Computed values

r2SCAN+rVV10 predicts that Ba2SiTe2Se2 [P21/m] has a formation energy per atom of -1.53 eV/atom.

DFT (PBEsol) gives Cd3Zn2Se4Te [Cm] (at 4 GPa) a computed Eg of 0.68 eV.

r2SCAN meta-GGA gives intermetallic Sc5GaAl2 [I4/mcm] a 450 nm reflectance of 43 %, a 550 nm reflectance of 45 %, a 633 nm reflectance of 50 % and a 650 nm reflectance of 52 %.

r2SCAN meta-GGA predicts that the magnesium nickel germanide MgNi6Ge6 [P6/mmm] has an interband ε2 at 0.5 eV of 73, an interband ε2 at 0.75 eV of 53, an interband ε2 at 1 eV of 30, an interband ε2 at 1.25 eV of 25, an interband ε2 at 1.5 eV of 29 and an interband ε2 at 2 eV of 20.

r2SCAN+rVV10 shifted to the HSE06 gap gives Cs3OF [P21/m] a RI (long-wavelength limit) of 1.82, an optical dielectric constant of 3.31, a refractive index at 589 nm of 1.91, a birefringence in the long-wavelength limit of 0.132, a refractive-index anisotropy at 589 nm of 0.192 and an E_onset (direct absorption, α = 1/μm) of 2.94 eV.

r2SCAN meta-GGA predicts that CuDy2Ge4O12 [P-1] has a closest Ge–O contact distance of 1.73 Å, a closest Cu–O contact distance of 1.95 Å and a closest Dy–O contact distance of 2.25 Å.

r2SCAN meta-GGA predicts that CuScZrSe4 [Imma] has a solar-weighted absorptance of an optically thick sample of 64 %, a visible light transmittance of a 10 nm film of 31 %, a spectral width of the indefinite-permittivity range of 0.00 eV and an avg. Im ε_inter for λ from 800 to 2500 nm of 2.8.

DFT (PBEsol) predicts that Au3Bi3Te5Se [Cm] (remark: doubtful: the cells may differ in a second way, such as a distortion that only some of them made, so their differences needn't come from the stated change) has a volume per atom of 29.5 A^3/atom.